Calculated properties

## NiSb2Te5 in #166
r2SCAN+rVV10 results
total magnetization: 0.00 μB per formula unit

## WFeBi2 in #156
r2SCAN+rVV10 results
remark: the magnetic order is undecided
total magnetic moment: 2.69 μB per formula unit

## GdNi in #63
BEEF-vdW results
remark: in its own antiferromagnetic order
net moment per formula unit: 0.00 μB

## TiAgCo4 in #216
DFT-r2SCAN results
remark: doubtful; another spin order may be lower
total magnetic moment per formula unit: 5.70 μB